Cd$_{2}$SeTe [#129] by PBEsol -> energy of formation -0.34 eV/atom
wurtzite AlN [#186], Sc$_{Al}$–C$_{N}$ complex by r2SCAN (remark: C_N–Sc_Al(+4) may not be converged; C_N(+4) may not be converged) -> binding energy (positive if they attract) (C_N(+4) + Sc_Al(0) → C_N–Sc_Al(+4)) 0.76 eV
SrNiCmO$_{4}$ [#107] by r2SCAN+U -> site moments (Ni) 1.19 μB, site moments (Cm) 6.36 μB
periclase (MgO), r²SCAN-relaxed geometry by G0W0 from PBE -> computed band gap 7.63 eV; vs experiment: band gap 7.8 eV (direct)
Pb$_{2}$SeBr$_{2}$ [#166], uniaxial strain ε = -2.4% along [1$\bar{1}$00] by r2SCAN+rVV10 -> lattice constant c 29.92 Å, density 6.697 g/cm³, mean distance to the nearest neighbour 3.037 Å, shortest distance from Se to its first shell of neighbours 3.064 Å, longest distance from Se to its first shell of neighbours 3.086 Å, mean transverse strain 0.821 %
Sr2HfZrO6 [Pm] by r2SCAN+rVV10 -> energy of formation -3.49 eV/atom
CsScVBr6 [P312] by r2SCAN+U+rVV10 -> energy of formation -1.72 eV/atom
a-Ge$_{45}$As$_{17}$Se$_{38}$ (at.%) by r2SCAN+rVV10 (remark: a learned potential made the glass; this method failed its lab check; its conductivities tend to be low) -> Allen-Feldman thermal conductivity (600 K) 0.211 W/(m K)